Within r2SCAN+rVV10, AgCl₄H₄N (space group P4̄) is found to have a theoretical least direct gap of 1.15 eV.

Within HSE06, AuAsO3 (space group C2/m) is found to have a theoretical least direct gap of 0.37 eV, a theoretical band gap with spin-orbit coupling of 0.32 eV, a density of 8.30 g/cm³ and an energy above competing phases of 76 meV/atom.